[measured] Cu2CoSn (Heusler, Fm-3m, 16 atoms per cell): cell volume = 214.1 Å³, or 13.38 Å³ per atom